Al2TiBr8 in C2/c, no. 15; r²SCAN+U+rVV10; rms displacement at 298 K (Al, a) 0.148 Å; rms displacement at 298 K (Al, b) 0.161 Å; rms displacement at 298 K (Al, c) 0.131 Å; rms displacement at 298 K (Ti, a) 0.156 Å; rms displacement at 298 K (Ti, b) 0.152 Å; rms displacement at 298 K (Ti, c) 0.125 Å
RbKNa2S2 in P4mm; HSE06; theoretical least direct gap 3.55 eV; theoretical band gap with spin-orbit coupling 3.47 eV
CsKWSe4 in P21/m, no. 11; r²SCAN+rVV10; mean Bader basin volume (Cs) 37.8 Å³; mean Bader basin volume (K) 21.7 Å³; mean Bader basin volume (W) 17.2 Å³; mean Bader basin volume (Se) 39.4 Å³
Ta2Ga in I4/mmm, no. 139; N12; volume 16.8 Å³ per atom
C18H14N2O3 in P-1, no. 2; r²SCAN+rVV10; theoretical band gap 2.67 eV
ErZnIn in P63/mmc, no. 194; r2SCAN; permittivity at 633 nm (ε1) -2.4; permittivity at 633 nm (ε2) 12
Mg3CuS2Te2 in C2, no. 5; PBEsol; density of states within about 0.4 eV of the Fermi level 0.463 states/eV per atom; energy of mixing from Cu2STe and Mg2STe in the I-42d structure 80.58 meV/atom
MnP-type NiSi in Pnma, no. 62; r2SCAN; phonon-limited resistivity at 300 K 9.3 μΩ cm; vs observed: resistivity 14 μΩ cm
LaYCu2O2Te2 in P4mm, no. 99, conduction electrons; HSE06 + spin-orbit coupling; Seebeck coefficient at 300 K (doping 1e+18 per cm³) -538 μV/K; Seebeck coefficient at 300 K (doping 1e+19 per cm³) -340 μV/K; Seebeck coefficient at 300 K (doping 1e+20 per cm³) -148 μV/K; Seebeck coefficient at 300 K (doping 1e+21 per cm³) -32 μV/K
LaPdGa5 in P4/mmm; r2SCAN; elastic constant (C11) 151 GPa; elastic constant (C12) 32.5 GPa; elastic constant (C13) 47.7 GPa; elastic constant (C33) 148 GPa; elastic constant (C44) 38.0 GPa; elastic constant (C66) 35.2 GPa
Ba3Rh4Zn2 in C2/m, no. 12; r2SCAN; theoretical band gap 0.00 eV
IrNiSn4 in P4/mmm, no. 123; HISS; theoretical band gap 0.00 eV
tetragonal SrBi2Ta2O9, holes; r²SCAN + spin-orbit coupling; Seebeck coefficient at 300 K (doping 1e+18 per cm³) 746 μV/K; Seebeck coefficient at 300 K (doping 1e+19 per cm³) 548 μV/K; Seebeck coefficient at 300 K (doping 1e+20 per cm³) 355 μV/K; Seebeck coefficient at 300 K (doping 1e+21 per cm³) 177 μV/K
Ba2BN2Cl in I4132, no. 214; r2SCAN; electron density of states mass 0.58 m_e; effective density of conduction states at 300 K 1.1e+19 per cm³; distance to the next conduction band 0.14 eV; hole mass 11 m_e; hole density of states mass 9.9 m_e; effective density of valence states at 300 K 7.9e+20 per cm³
YZnGa in P63/mmc, no. 194; r2SCAN; field gradient Vzz (Ga) 4.31 ×10²¹ V/m²; field gradient's asymmetry (Ga) 0.00; quadrupole coupling size (Ga) 17.8 MHz; highest NQR line (Ga) 8.92 MHz
Ba2ScSbO6 in Fm-3m, no. 225, Sc antisite on the Sb site (ScSb); r²SCAN with HSE06 band edges; unpaired electrons (charge +1) 1; unpaired electrons (charge 0) 0.00; unpaired electrons (charge -1) 1; unpaired electrons (charge -2) 0.00
Li(N2H4)(BH4) in Cc, no. 9; r²SCAN+rVV10; mean Bader charge (Li) 0.89 e; mean Bader charge (B) 1.77 e; mean Bader charge (N) -0.82 e; mean Bader charge (H) -0.13 e
Sr2NiBr6 in P21/c; r²SCAN+U+rVV10; theoretical band gap 2.79 eV
Ca2Rh3PtAs4 in P-4m2, no. 115; r2SCAN; site moments (Pt) 0.15 μB
Cs4IrO4 in C2/m, no. 12, (010)-oriented surface, 10.0 Å film; HSE06 (remark: doubtful); surface electron affinity 2.05 eV
Ru3Pt in P-6m2, no. 187; r2SCAN; nearest neighbours (Ru–Ru) 2.59 Å; nearest neighbours (Pt–Pt) 2.72 Å
Pd4AuSb in C2/m, no. 12; r2SCAN; mean Bader basin volume (Pd) 15.6 Å³; mean Bader basin volume (Au) 17.8 Å³; mean Bader basin volume (Sb) 16.9 Å³
TmBe13 in Fm-3c, no. 226, (100)-oriented surface, terminated by half a plane of Tm, with 2 Be beneath; r2SCAN; tensile surface stress averaged over directions 1.1 N/m
Sn/Ge(001) stack; r²SCAN with HSE06 band edges; electron barrier 0.68 eV; hole barrier -0.02 eV